Zn5TeSe4 (I-4m2), N on Te's site
functional: r2SCAN with HSE06 band edges
transition level above valence band (0/-1): 0.09 eV
transition level below conduction band (0/-1): 1.98 eV